Computed values

Compound & Symmetry & Theory & Remark & Result \\
\hline
Ba2NpHfO6 & C2/m & r2SCAN+U & - & unit cell volume 316.8 Å³; number of atoms in the cell 20 \\
Ba2 Ga12 La5 Sr1 & Pmm2, #25 & r2SCAN+rVV10 & - & unit cell volume (Z = 1) 538.4 Å³ \\
As2 Ba2 Cd1 & Pm, #6 & r2SCAN & - & unit cell volume 1453 Å³; number of atoms in the cell 45 \\
Co3 H2 O9 V2 & P-3m1, #164 & r2SCAN+U & - & unit cell volume 216.6 Å³; number of formula units Z 1 \\
PtSTe & F-43m & PET-OMat-S (machine-learned potential) & - & unit cell volume (Z = 16) 1248 Å³ \\
AuAg & R-3m & PET-OMat-S (machine-learned potential) & - & unit cell volume (hexagonal axes) 107.0 Å³; number of atoms in the cell 6 \\
Mn & Im-3m, #229 & PBE & not the ground state & unit cell volume 21.84 Å³; number of atoms in the cell 2; volume per atom 10.92 Å³ \\
Al4 Pr1 Sm1 Th1 & Pmmn, #59 & r2SCAN & - & unit cell volume (14 atoms) 362.7 Å³ \\